Computed values

## Pmmm KAuO₂(011) contacted by P4/mmm TiAl(101)
r²SCAN+rVV10 with HSE06 band edges results
remark: this method failed a lab check: a barrier's change between two metals on one substrate
Schottky barrier Φ_n: 1.54 eV
Schottky barrier Φ_p: 1.36 eV

## WIr deposited on N-terminated diamond(001)
r²SCAN with HSE06 band edges results
remark: this method failed its lab check
Schottky barrier Φ_n: 3.40 eV
Schottky barrier Φ_p: 1.90 eV

## Cmc2₁ Si₂N₂O(100) contacted by P4/nmm InBi(102)
r²SCAN+rVV10 with HSE06 band edges results
remark: this method failed a lab check: a barrier's change between two metals on one substrate
Schottky barrier Φ_n: 3.93 eV
Schottky barrier Φ_p: 2.72 eV

## PdCoO2 on Si(110)
r²SCAN with HSE06 band edges results
remark: this method failed its lab check
Schottky barrier Φ_n: -0.05 eV
Schottky barrier Φ_p: 1.16 eV

## B in place of Si at the interface of PtSi(110) on Si(111), 1.3×10¹⁴ per cm²
hybrid DFT (HSE06) results
remark: an idealized interface; the same calculation in r2SCAN failed its lab check
Schottky barrier height for electrons, φ_Bn: 0.99 eV
φ_B,p: 0.16 eV

## Fddd BaAu₂P₄(011) contacted by P6₃/mmc Mg(10-11)
r²SCAN+rVV10 with HSE06 band edges results
remark: this method failed a lab check: a barrier's change between two metals on one substrate
Schottky barrier Φ_n: 0.294 eV
Schottky barrier Φ_p: 0.473 eV

## P4/nmm ThOTe(001) contacted by Fm-3m Al(100)
r²SCAN+rVV10 with HSE06 band edges results
remark: this method failed a lab check: a barrier's change between two metals on one substrate
Schottky barrier Φ_n: -0.189 eV
Schottky barrier Φ_p: 0.730 eV

## NbC(100)/monolayer GaSe junction
r²SCAN+rVV10 with HSE06 band edges results
remark: this method failed a lab check: a barrier's change between two contacts, against spectra
Schottky barrier Φ_n: 0.386 eV
Schottky barrier Φ_p: 2.602 eV

## Pt(001) on La2O3(0001) (A-type sesquioxide structure)
r²SCAN+rVV10 with HSE06 band edges results
Schottky barrier Φ_n: 2.98 eV

## Nb deposited on GaAs(001)
r²SCAN with HSE06 band edges results
remark: this method failed a lab check: a barrier's change between two contacts on one III–V crystal; this method failed a lab check: a barrier's change between two nitrides or other such compounds on Si or Ge
Schottky barrier Φ_n: 0.627 eV
Schottky barrier Φ_p: 0.598 eV
observed: Nb on GaAs: Schottky barrier for electrons = 0.77 eV (film, 1e+16 carriers per cm³, MOCVD-grown GaAs, metal deposited in UHV, I-V)

## Fd-3m MgAl₂O₄(110) contacted by R-3 Pd₂₀Te₇(01-12)
r²SCAN+rVV10 with HSE06 band edges results
remark: this method failed a lab check: a barrier's change between two metals on one substrate
Schottky barrier Φ_n: 3.71 eV
Schottky barrier Φ_p: 3.56 eV

## P63/mmc V2AlC(0001) on P63/mmc GaS(0001)
r²SCAN+rVV10 with HSE06 band edges results
remark: this method failed a lab check: a barrier's change between two metals on one substrate
Schottky barrier Φ_n: 0.932 eV
Schottky barrier Φ_p: 1.35 eV

## C2/m Sc₂Si₂O₇(010) contacted by I4/mcm Mo₅Si₃(100)
r²SCAN+rVV10 with HSE06 band edges results
remark: this method failed a lab check: a barrier's change between two metals on one substrate
Schottky barrier Φ_n: 1.99 eV
Schottky barrier Φ_p: 4.39 eV

## P-62m SrP(10-10) contacted by Fm-3m TaC(100)
r²SCAN+rVV10 with HSE06 band edges results
remark: this method failed a lab check: a barrier's change between two metals on one substrate
Schottky barrier Φ_n: 0.33 eV
Schottky barrier Φ_p: 0.81 eV

## Ima2 Ca₂Ga₂O₅(010) contacted by Fm-3m CoSi₂(110)
r²SCAN+rVV10 with HSE06 band edges results
remark: this method failed a lab check: a barrier's change between two metals on one substrate
Schottky barrier Φ_n: 0.90 eV
Schottky barrier Φ_p: 3.11 eV

## F-43m BeS(110) contacted by I4/mcm TiSb₂(110)
r²SCAN+rVV10 with HSE06 band edges results
remark: this method failed a lab check: a barrier's change between two metals on one substrate
Schottky barrier Φ_n: 1.65 eV
Schottky barrier Φ_p: 2.43 eV